Computed values

formula, symmetry, theory, result, experiment
VFeRhPt, #47, PBEsol+DMFT, Sommerfeld coefficient 31.160 mJ/(mol K²), -
TiP, #194, r2SCAN, E above hull 0.0 meV/atom; cohesive energy E_c 5.35 eV per atom; electronic density of states at the Fermi level N(E_F) 0.39 per eV per atom; Sommerfeld parameter γ from the bare DOS at E_F 1.84 mJ/(mol K²); theoretical density 4.23 g cm⁻³, density = 4.08 g/cm³ (crystal or theoretical maximum density)